LaPdPb intermetallic in P-62m was studied in DFT-r2SCAN, where its single-crystal elastic constant C11 equals 124 GPa, its single-crystal elastic constant C12 equals 52.5 GPa, its single-crystal elastic constant C13 equals 62.4 GPa, its single-crystal elastic constant C33 equals 122 GPa and its single-crystal elastic constant C44 equals 39.0 GPa.
SrTl intermetallic in Pm-3m was studied in DFT-r2SCAN, where its bulk modulus B<sub>0</sub> equals 30 GPa.
Within HSE06, as a correction to r2SCAN+rVV10, ordered Hg<sub>0.5</sub>Cd<sub>0.25</sub>Zn<sub>0.25</sub>S (001) in I-42m is found to have a surface HSE06 ionization potential of 6.07 eV and an EA (HSE06, most stable surface) of 4.67 eV.
Within DFT-r2SCAN, ordered CuGaSe<sub>0.5</sub>S<sub>1.5</sub> in C2 is found to have an α<sub>e</sub> of 0.220, a polaronic binding energy of a conduction electron of 8.5 meV, a polaron effective mass m*<sub>p</sub> (electron) of 0.16 m_0, a hole Fröhlich coupling constant of 0.437, a binding energy E<sub>pol</sub> of a hole polaron of 17 meV and a mean polar LO phonon energy of 38 meV.
ordered Hg<sub>0.5</sub>Cd<sub>0.5</sub>S in Pmn2<sub>1</sub> was studied in r2SCAN+rVV10 shifted to the HSE06 gap, where its calculated E<sub>onset</sub> − E<sub>g</sub> equals 0.06 eV, its direct absorption edge (α = 10 μm⁻¹) equals 2.59 eV, its direct absorption coefficient at 589 nm equals 7.5 per μm and its ideal PCE at 0.5 μm absorber thickness (direct transitions only) equals 31.3 %.
Within r2SCAN with HSE06 band edges, an aluminum-for-magnesium substitution in Ca<sub>2</sub>MgWO<sub>6</sub> (calcium magnesium tungsten oxide) in P2<sub>1</sub>/c (defect formation energy minimized over growth conditions) (remark: further charges may be stable) is found to have a defect formation energy at mid-gap of -1.15 eV.
ScSb<sub>3</sub>Se<sub>4</sub>Te<sub>2</sub> in Pm was studied in r2SCAN+rVV10, where its effective mass of electrons equals 0.56 m_0.
Within DFT-r2SCAN, BaPt<sub>2</sub>Ge<sub>2</sub> (barium platinum germanide) in Cmcm is found to have a ρλ along the worst axis of 39.8 ×10⁻¹⁶ Ω m².
Holes in the valence band of Sr<sub>2</sub>La<sub>2</sub>O<sub>5</sub> (strontium lanthanum oxide) in Cmce was studied in HSE06+SOC, where its peak τ-scaled power factor σS²/τ at 300 K under the constraint abs(S) ≥ 100 μV K⁻¹ equals 10 ×10¹⁰ W/(m K² s).
TiNiCu<sub>2</sub> intermetallic in F-43m was studied in DFT-r2SCAN, where its real part of the dielectric constant at a wavelength of 633 nm equals -2.0 and its imaginary part of the relative permittivity at 633 nm equals 29.
Within DFT-r2SCAN, La<sub>4</sub>Cu<sub>4</sub>O<sub>4</sub>Se<sub>3</sub>S in P4mm (remark: signs depend on the cell's orientation) is found to have a second harmonic generation (SHG) coefficient d<sub>31</sub> of 0.57 pm/V and a second harmonic generation (SHG) coefficient d<sub>33</sub> of 0.52 pm/V.
Within r2SCANh, CaIn<sub>2</sub>O<sub>4</sub> (calcium indium oxide) in Cmcm (+0.5% biaxial strain parallel to (100)) is found to have a mean atomic volume of 12.6 Å^3/atom.
Within DFT-r2SCAN, Sr2Mg3Pt2 in C2/m is found to have a mean atomic volume of 24.5 Å^3/atom.
Within DFT-r2SCAN, Cu<sub>6</sub>ScO<sub>8</sub> (copper scandium oxide) in Fm-3m is found to have a net spin moment of 0.06 μB per atom.
Within r2SCAN+rVV10, a neutral mercury-site vacancy in HgCd<sub>2</sub>Se<sub>3</sub> (mercury cadmium selenide) in Cc (mercury-rich environment) is found to have a formation energy before relaxation of 2.94 eV and a net moment change of 0.0 μ_B.
Within DFT-r2SCAN, DyPtIn intermetallic in P-62m (remark: 4f moments left out) is found to have a net spin moment of 0.00 μB per atom.